Calculated properties

## GeSi2Sn2 in R-3m, (0001) plane strained biaxially by -0.8%
DFT (r2SCAN) results
remark: without LO-TO splitting
top optical phonon: 404 cm⁻¹

## Bi2FeLa6 in P-62m
PBEsol+DMFT results
largest lasting moment of a d shell in the paramagnet: 0.775 μB
largest instantaneous moment of a d shell: 1.996 μB
mass enhancement of the quasiparticles: 1.160

## CoLa8Rh2 in C2/m
DFT (r2SCAN) results
log moment slope with log volume: 4.27
hydrostatic bulk modulus: 24.9 GPa

## Pt2Se6Sn in C2/m
r2SCAN+rVV10 results
vibrational free energy (50 K): 29 meV/atom
vibrational free energy (100 K): 25 meV/atom
vibrational free energy (200 K): 5 meV/atom
vibrational free energy (298 K): -26 meV/atom
vibrational free energy (600 K): -163 meV/atom
vibrational free energy (1000 K): -405 meV/atom